When O<sub>3</sub>Sn<sub>2</sub>Sr (space group #54) is calculated with G0W0 from r2SCAN (with r2SCAN's spin-orbit coupling added), the calculated least direct gap by G0W0 with spin-orbit coupling is 3.91 eV and the calculated excess of the least direct gap over the band gap by G0W0 with spin-orbit coupling is 0.17 eV.
We ran G0W0 from r2SCAN (with r2SCAN's spin-orbit coupling added) on NaLiZnTe2 (space group I-4m2) and found that its calculated least direct gap by G0W0 with spin-orbit coupling is 2.52 eV and its calculated excess of the least direct gap over the band gap by G0W0 with spin-orbit coupling is 0.20 eV.
We ran G0W0 from r2SCAN (with r2SCAN's spin-orbit coupling added) on SrCa(O2)2 (space group C2) and found that its calculated least direct gap by G0W0 with spin-orbit coupling is 6.81 eV and its calculated excess of the least direct gap over the band gap by G0W0 with spin-orbit coupling is 0.53 eV.
When Ba2ThZrO6 (space group C2/m) is calculated with G0W0 from r2SCAN (with r2SCAN's spin-orbit coupling added), the calculated least direct gap by G0W0 with spin-orbit coupling is 5.95 eV and the calculated excess of the least direct gap over the band gap by G0W0 with spin-orbit coupling is 0.23 eV.